First-principles data

1. ErO₅SbZr in P4mm, no. 99: r²SCAN+rVV10 unit-cell volume (8 atoms) 131.8 Å³
2. W in I4/mmm: CHGNet 0.3.0 (machine-learned potential) (remark: doubtful: it relaxed to a cell whose proportions differ from the given one's by over 8%) unit cell volume 32.84 Å³, number of atoms in the cell 2
3. BiI₆InTl₂ in R3, no. 146: r²SCAN+rVV10 cell volume (hexagonal axes, Z = 3) 1352 Å³
4. Rb$_2$Ga$_2$Br$_5$Cl in P1, No. 1: PET-OMat-S (machine-learned potential) conventional cell volume (10 atoms) 395.6 Å³